{"formula": "Y4CuS2", "sg": "Cmcm, orthorhombic", "xc": "r2SCAN", "formation energy [eV per atom]": -1.37}
{"formula": "Mn2Au2O5", "sg": "C2/m", "xc": "r2SCAN+U", "largest atomic moment [μB]": 2.51, "magnetisation [T]": 0.00, "size of the spin polarisation at Fermi level [%]": 0.00, "lead of parallel spins over the best other order [meV per magnetic atom]": -57}
{"formula": "La2CoAlO6", "sg": "R-3, rhombohedral", "xc": "r2SCAN+U", "energy above hull [meV/atom]": 0.0, "density [g/cm³]": 6.99}
{"formula": "amorphous Hf–Mg–O (20 at.% Hf, 20 at.% Mg and 60 at.% O)", "xc": "r2SCAN+rVV10", "remark": "a learned potential made the glass", "harmonic heat capacity (500 K) [J/(g K)]": 0.443, "harmonic heat capacity (600 K) [J/(g K)]": 0.458}